{"compound": "Na2TeO3", "space_group": "P21/c", "method": "DFT-r2SCAN", "electron Frohlich coupling": 3.60, "electron polaron binding [meV]": 182, "electron polaron mass [m_e]": 3.2, "hole Frohlich coupling": 3.25, "hole polaron binding [meV]": 163, "hole polaron mass [m_e]": 2.2}